DFT results

Crystal  Symmetry  Theory  Result
CuAu-type NbIr  -  DFT-HSE06  unit-cell volume 31.27 Å³; number of atoms in the cell 2
GeBiTe3  C2/m, No. 12  PET-OMat-S (machine-learned potential)  unit-cell volume (Z = 4) 650.9 Å³
Y3PdAg2  P4/mmm, No. 123  DFT-HSE06  unit-cell volume 139.8 Å³; number of formula units Z 1
Mo2GeSi3  Amm2, No. 38  r2SCAN+rVV10  unit-cell volume 165.0 Å³; number of formula units Z 2